Ca2LuO6W (space group C2/m)
functional: r2SCAN+U
hole mass parallel to the c-axis: 3.3 mₑ
hole eff. mass (b direction): 4.0 mₑ

Bi2FeO6 (space group P42/mnm)
functional: DFT-r2SCAN
density of states at the Fermi level with spin-orbit coupling: 0.23 per eV per atom

AsCaMg2P (space group P3m1)
functional: GW (G0W0@HSE06)
computed Eg: 2.5 eV

BaHfO9Si3 (space group P-6c2), evaluated at temperature T = 600 K
functional: DFT-r2SCAN
phonon frequency below which 50% of the heat is carried for a grain size of 100 nm: 62 cm-1
phonon frequency below which 90% of the heat is carried for a grain size of 100 nm: 415 cm-1

Zr2Mo (space group C2/m)
functional: DFT-r2SCAN
resistivity–mean free path product along the worst axis: 16.9 ×10⁻¹⁶ Ω m²
spin polarization P of the electric current: 28 %

Hg3Yb (space group P63/mmc)
functional: DFT-r2SCAN
C_abs/V of a small sphere in water (400–700 nm): 18 μm²/μm³
C_abs/V of a small sphere in water (700–1350 nm): 3.3 μm²/μm³

LiMnS5Y2 (space group Cmc21)
functional: DFT-r2SCAN
formation energy from the elements: -1.8 eV per atom

Ag3RuO3F3 (space group R3)
functional: DFT-r2SCAN
4d orbital population per Ag atom (occupied states): 9.8
EF-referenced center of mass of the occupied Ag 4d partial DOS: -2.16 eV
4d orbital population per Ru atom (occupied states): 5.5
EF-referenced center of mass of the occupied Ru 4d partial DOS: -4.91 eV
2p orbital population per O atom (occupied states): 4.8
EF-referenced center of mass of the occupied O 2p partial DOS: -3.98 eV

MgGa2HfN4 (space group P2/m)
functional: PET-MAD-S 1.6 (machine-learned potential)
formation energy from the elements: -0.9 eV per atom

Mn2O5Sc (space group Cmcm)
functional: DFT-r2SCAN
maximum atomic magnetic moment μ_max: 2.90 μ_B
Js: 0.00 T
magnitude of the spin polarisation of the Fermi-level density of states: 0.00 %
energy of the lowest non-ferromagnetic order relative to the ferromagnetic state: -39 meV per magnetic atom

Os2Si2Yb (space group I4/mmm)
functional: DFT-r2SCAN
mean imaginary part of the interband dielectric function from 800 to 2500 nm: 31

AlRu3 (space group Fm-3m)
functional: PBEsol+SOC
magnetization M: 0.3 μ_B/atom